[r2SCAN meta-GGA] monoclinic BeF6LuRb (P21/m): volume of the unit cell = 239.4 Å³, number of formula units Z = 2, volume per atom = 13.30 Å³
[r2SCAN meta-GGA] orthorhombic Ca2CoCuN2 (Pmmm): volume of the unit cell = 90.18 Å³, number of atoms in the cell = 6, volume per atom = 15.03 Å³